First-principles data

K3ErSb2O6 [P-3m1, trigonal] / r2SCAN meta-GGA / Sb 5p orbital occupancy per atom: 1.8 / VBM-referenced center of mass of the occupied Sb 5p partial DOS: -3.09 eV / O 2p orbital occupancy per atom: 5.1 / VBM-referenced center of mass of the occupied O 2p partial DOS: -2.08 eV
film of MoC(10-10) on Li2S(111) / r²SCAN+rVV10 / minimum interfacial distance: 2.46 Å / interface dipole Δ: 1.03 eV
Cs2CrIF6 [I4/mmm] / r²SCAN+U / conduction-band density-of-states effective mass: 2.3 m0 / effective density of states at the conduction band edge at 300 K: 8.6e+19 cm⁻³ / ΔE to next CB (same spin): 2.60 eV / spin splitting between the conduction band edges: 0.36 eV / m_h* (DOS): 15 m0 / N_V (300 K): 1.4e+21 cm⁻³
ScRuCuIn [Pmmm, orthorhombic] / r2SCAN meta-GGA / absolute value of eQV_zz/h at the ruthenium nucleus: 116 MHz / highest Ru NQR frequency: 33.4 MHz / copper electric field gradient (V_zz): 2.76 ×10²¹ V/m² / asymmetry parameter η of the Cu EFG tensor: 0.48 / absolute value of eQV_zz/h at the copper nucleus: 14.7 MHz / highest Cu NQR frequency: 7.62 MHz